Calculated properties

Calculations on O vacancy in BiAuO3 (Pnma) (site 8d at 0.12 0.55 0.69) with r²SCAN+rVV10 with HSE06 band edges (remark: further charges may be stable) yield a zero-phonon line for electron capture in charge state +1 of 1.18 eV, a reorganisation energy λ for electron capture by a centre of charge +1 of 0.58 eV, a mean phonon energy of the q → q − 1 electron-capture transition with q = +1 of 34 meV, a lower bound on the electron–phonon coupling strength (Huang–Rhys S) for electron capture at defect charge +1 of 17.0, a classical nonradiative multiphonon (NMP) barrier for electron capture in charge state +1 of 0.15 eV and a luminescence peak if a centre of charge +1 captures an electron radiatively of 0.59 eV. Calculations on fluorine replacing sulfur in 2H beta-copper thiocyanate with r²SCAN with HSE06 band edges (remark: further charges may be stable) yield a zero-phonon line for electron capture in charge state 0 of 1.98 eV, a reorganisation energy λ for electron capture by a centre of charge 0 of 0.49 eV, a mean phonon energy of the q → q − 1 electron-capture transition with q = 0 of 54 meV, a classical nonradiative multiphonon (NMP) barrier for electron capture in charge state 0 of 1.14 eV, a luminescence peak if a centre of charge 0 captures an electron radiatively of 1.49 eV and a FWHM at 300 K of the luminescence from electron capture by a centre of charge 0 of 0.43 eV. With r²SCAN+rVV10 with HSE06 band edges, we obtain for Mn on Zn's site in ZnBeTe2 (Pmn21) a ZPL (h⁺ capture at q = -1) of 2.38 eV, a Franck–Condon relaxation energy on hole trapping by the -1 charge state of 0.06 eV, an emission peak energy for radiative hole capture in charge state -1 of 2.32 eV and a FWHM at 300 K of the luminescence from hole capture by a centre of charge -1 of 0.13 eV. With r²SCAN with HSE06 band edges, we obtain for O vacancy in Ca2ZrTiSi2O10 (P-1) (site 2i at 0.27 0.39 0.11) (remark: further charges may be stable) a ZPL (h⁺ capture at q = +1) of 3.79 eV, a Franck–Condon relaxation energy on hole trapping by the +1 charge state of 1.09 eV, an average phonon energy ⟨ħω⟩ for hole trapping at a defect of charge +1 of 85 meV, a lower bound to the Huang-Rhys S factor for hole capture at a centre in charge state +1 of 12.8, a classical barrier height E_b for nonradiative h⁺ capture at q = +1 of 1.66 eV and an emission peak energy for radiative hole capture in charge state +1 of 2.70 eV. With r²SCAN with HSE06 band edges, we obtain for a germanium-on-magnesium antisite in olivine-type Mg2GeS4 (on the 4a site, fractional coordinates 0, 0, 0) (remark: further charges may be stable) a zero-phonon line for electron capture in charge state +1 of 2.13 eV, a reorganisation energy λ for electron capture by a centre of charge +1 of 0.50 eV, a mean phonon energy of the q → q − 1 electron-capture transition with q = +1 of 35 meV, a lower bound on the electron–phonon coupling strength (Huang–Rhys S) for electron capture at defect charge +1 of 14.1, a classical nonradiative multiphonon (NMP) barrier for electron capture in charge state +1 of 1.33 eV and a luminescence peak if a centre of charge +1 captures an electron radiatively of 1.63 eV. Calculations on fluorine replacing tellurium in potassium tritelluride (Pnma) (Wyck. 4c, x/a = 0.24, y/b = 0.25, z/c = 0.79) with r²SCAN+rVV10 with HSE06 band edges yield a zero-phonon line for electron capture in charge state 0 of 0.69 eV, a reorganisation energy λ for electron capture by a centre of charge 0 of 0.34 eV, a mean phonon energy of the q → q − 1 electron-capture transition with q = 0 of 13 meV, a lower bound on the electron–phonon coupling strength (Huang–Rhys S) for electron capture at defect charge 0 of 25.8, a classical nonradiative multiphonon (NMP) barrier for electron capture in charge state 0 of 0.09 eV and a luminescence peak if a centre of charge 0 captures an electron radiatively of 0.35 eV. Calculations on interstitial arsenic in SbO5As (P212121) with r²SCAN with HSE06 band edges (remark: further charges may be stable) yield a zero-phonon line for electron capture in charge state +2 of 2.30 eV, a reorganisation energy λ for electron capture by a centre of charge +2 of 1.38 eV, a mean phonon energy of the q → q − 1 electron-capture transition with q = +2 of 49 meV, a lower bound on the electron–phonon coupling strength (Huang–Rhys S) for electron capture at defect charge +2 of 28.4, a classical nonradiative multiphonon (NMP) barrier for electron capture in charge state +2 of 0.15 eV and a luminescence peak if a centre of charge +2 captures an electron radiatively of 0.92 eV. Calculations on a calcium-on-indium antisite in In2CaF8 (C2/m) with r²SCAN with HSE06 band edges (remark: further charges may be stable) yield a zero-phonon line for electron capture in charge state 0 of 4.94 eV, a reorganisation energy λ for electron capture by a centre of charge 0 of 2.62 eV, a mean phonon energy of the q → q − 1 electron-capture transition with q = 0 of 55 meV, a lower bound on the electron–phonon coupling strength (Huang–Rhys S) for electron capture at defect charge 0 of 47.7, a classical nonradiative multiphonon (NMP) barrier for electron capture in charge state 0 of 0.52 eV and a luminescence peak if a centre of charge 0 captures an electron radiatively of 2.32 eV. Calculations on a sulfur vacancy defect in ordered CdSe0.25S0.75 (Pmn21) (on the 4b lattice site at 0.25, 0.33, 0.11) with r²SCAN+rVV10 with HSE06 band edges (remark: further charges may be stable) yield a ZPL (h⁺ capture at q = +1) of 1.45 eV, an average phonon energy ⟨ħω⟩ for hole trapping at a defect of charge +1 of 10 meV, a lower bound to the Huang-Rhys S factor for hole capture at a centre in charge state +1 of 119.5 and a classical barrier height E_b for nonradiative h⁺ capture at q = +1 of 0.01 eV. With r²SCAN with HSE06 band edges, we obtain for a magnesium vacancy defect in CaMgAsO4F (C2/c) a zero-phonon line for electron capture in charge state -1 of 3.89 eV, a reorganisation energy λ for electron capture by a centre of charge -1 of 1.46 eV, a mean phonon energy of the q → q − 1 electron-capture transition with q = -1 of 63 meV, a lower bound on the electron–phonon coupling strength (Huang–Rhys S) for electron capture at defect charge -1 of 23.1, a classical nonradiative multiphonon (NMP) barrier for electron capture in charge state -1 of 1.02 eV and a luminescence peak if a centre of charge -1 captures an electron radiatively of 2.44 eV. With r²SCAN+rVV10 with HSE06 band edges, we obtain for tin replacing bismuth in ordered Bi2Se1.5S1.5 (Pmc21) (on the 2a site, fractional coordinates 0, 0.09, 0) (remark: further charges may be stable) a zero-phonon line for electron capture in charge state 0 of 1.01 eV, a reorganisation energy λ for electron capture by a centre of charge 0 of 0.29 eV, a mean phonon energy of the q → q − 1 electron-capture transition with q = 0 of 24 meV, a lower bound on the electron–phonon coupling strength (Huang–Rhys S) for electron capture at defect charge 0 of 11.9, a classical nonradiative multiphonon (NMP) barrier for electron capture in charge state 0 of 0.45 eV and a luminescence peak if a centre of charge 0 captures an electron radiatively of 0.72 eV. With r²SCAN with HSE06 band edges, we obtain for interstitial zirconium in Zr3O3N2 (Cm) (remark: further charges may be stable) a ZPL (h⁺ capture at q = +3) of 2.32 eV, a Franck–Condon relaxation energy on hole trapping by the +3 charge state of 0.68 eV, an average phonon energy ⟨ħω⟩ for hole trapping at a defect of charge +3 of 64 meV, a lower bound to the Huang-Rhys S factor for hole capture at a centre in charge state +3 of 10.6 and an emission peak energy for radiative hole capture in charge state +3 of 1.64 eV. Calculations on hydrogen in an interstitial position in platinum(IV) oxide (P63mc) with r²SCAN+rVV10 with HSE06 band edges yield a ZPL (h⁺ capture at q = 0) of 2.09 eV, a Franck–Condon relaxation energy on hole trapping by the 0 charge state of 0.67 eV, an average phonon energy ⟨ħω⟩ for hole trapping at a defect of charge 0 of 51 meV, a lower bound to the Huang-Rhys S factor for hole capture at a centre in charge state 0 of 13.2, a classical barrier height E_b for nonradiative h⁺ capture at q = 0 of 0.75 eV and an emission peak energy for radiative hole capture in charge state 0 of 1.42 eV. With r²SCAN with HSE06 band edges, we obtain for interstitial Bi in Mg3BiN (Pm-3m) (remark: further charges may be stable) a ZPL (h⁺ capture at q = +2) of 0.76 eV, a Franck–Condon relaxation energy on hole trapping by the +2 charge state of 0.26 eV, an average phonon energy ⟨ħω⟩ for hole trapping at a defect of charge +2 of 38 meV, a lower bound to the Huang-Rhys S factor for hole capture at a centre in charge state +2 of 6.9, a classical barrier height E_b for nonradiative h⁺ capture at q = +2 of 0.24 eV and an emission peak energy for radiative hole capture in charge state +2 of 0.50 eV. With r²SCAN with HSE06 band edges, we obtain for Cd on Si's site in alpha-quartz SiO2 (P3221) (remark: further charges may be stable) a zero-phonon line for electron capture in charge state -1 of 3.47 eV, a reorganisation energy λ for electron capture by a centre of charge -1 of 1.49 eV, a mean phonon energy of the q → q − 1 electron-capture transition with q = -1 of 81 meV, a classical nonradiative multiphonon (NMP) barrier for electron capture in charge state -1 of 0.66 eV, a luminescence peak if a centre of charge -1 captures an electron radiatively of 1.98 eV and a FWHM at 300 K of the luminescence from electron capture by a centre of charge -1 of 0.86 eV. Calculations on a sulfur vacancy defect in Ga2CuAsS2 (I-4m2) with r²SCAN with HSE06 band edges yield a ZPL (h⁺ capture at q = -1) of 0.60 eV, a Franck–Condon relaxation energy on hole trapping by the -1 charge state of 0.11 eV, an emission peak energy for radiative hole capture in charge state -1 of 0.49 eV and a FWHM at 300 K of the luminescence from hole capture by a centre of charge -1 of 0.18 eV.